Calculated properties

| Crystal | Symmetry | Method | Remark | Result |
|---|---|---|---|---|
| In3Au2Sb5 | C2/m | r2SCAN meta-GGA | - | conventional cell volume 522.9 Å³; number of formula units Z 2 |
| CaOsRuO6 | P312, no. 149 | DFT (PBEsol) | doubtful | volume of the conventional unit cell (Z = 1) 113.1 Å³ |
| Ca12N4AsP3 | Pm, no. 6 | DFT (PBE) | - | unit cell volume 426.3 Å³; number of atoms in the cell 20 |
| Li2HfN2 | P-3m1, no. 164 | r2SCAN meta-GGA | - | unit cell volume 49.40 Å³; number of formula units Z 1 |
| SrCaNCl | R3m, no. 160 | PET-MAD-S 1.6 (machine-learned potential) | - | volume of the unit cell (hexagonal axes, 12 atoms) 252.7 Å³ |
| NiPtCl6 | R-3 | BLYP | - | volume of the unit cell (hexagonal axes, 24 atoms) 539.8 Å³ |
| Li2CuAl | Fm-3m, no. 225 | r2SCAN meta-GGA | - | volume of the conventional unit cell 214.9 Å³; number of atoms in the cell 16; volume per atom 13.43 Å³ |
| SnGeSe4 | P2/m | PBE+D3(BJ) | - | unit cell volume 142.4 Å³; number of formula units Z 1 |
| BePdW2O8 | P42/m | r2SCAN meta-GGA | - | volume of the conventional unit cell (24 atoms) 517.0 Å³ |
| Co4ZnAl5 | P4/mmm, no. 123 | MACE-MPA-0 (machine-learned potential) | - | cell volume 123.3 Å³; number of formula units Z 1 |
| CaMgO6 | C2, no. 5 | MACE-MPA-0+D3(BJ) (machine-learned potential) | - | cell volume (Z = 2) 176.2 Å³; volume per atom 11.02 Å³ |
| CaLaAl2Si2 | C2/m | r2SCAN meta-GGA | - | volume of the unit cell 273.4 Å³; number of atoms in the cell 12 |
| CuVN2 | R-3m, no. 166 | r2SCAN meta-GGA | - | unit cell volume (hexagonal axes) 109.3 Å³; number of formula units Z 3 |
| CaAg2Ga | R-3m, no. 166 | DFT (PBEsol) | - | unit-cell volume (hexagonal axes) 250.7 Å³; number of atoms in the cell 12; volume per atom 20.89 Å³ |
| CdMgZn2Se4 | P-42m, no. 111 | DFT (PBE) | - | unit-cell volume 207.1 Å³; number of atoms in the cell 8 |
| Mg2ZrBr6 | P3m1, no. 156 | r2SCAN meta-GGA | - | unit cell volume (9 atoms) 244.2 Å³; volume per atom 27.13 Å³ |